First-principles data

Q: What does r²SCAN give for CoGe₂Ni₇Si₂ (Pm) (under an applied pressure of 15 GPa)?
A: The longest Ge–X distance (X = first-shell neighbor) is 2.623 angstrom and the (V − V_0)/V_0 is -6.357 %.

Q: What does r²SCAN give for Ge₂SeSnTe₂ (Cm) (+1.5% strain along [010], no Poisson relaxation) (remark: doubtful)?
A: The longest Ge–X distance (X = first-shell neighbor) is 3.555 angstrom.